First-principles data

DFT-PBEsol run on Cu2Sb-type MnAlGe in P4/nmm finished: unit cell volume = 86.24 Å³, number of formula units Z = 2, volume per atom = 14.37 Å³
DFT-r2SCAN run on PaIr2Si2 in I4/mmm finished: unit cell volume = 163.3 Å³, number of formula units Z = 2